First-principles data

At the DFT-HSE06 level, Al substituting for B in W2B (I4/mcm) (1 in 8) shows a density of states within about 0.4 eV of the Fermi level of 0.409 states/eV per atom. According to DFT (LDA), trigonal LiMn3S4F2 (#164) has a density of states within about 0.4 eV of the Fermi level of 0.377 states/eV per atom, a spin polarisation near the Fermi level of 48.18 % and a largest spin moment on one atom of 4.210 μB.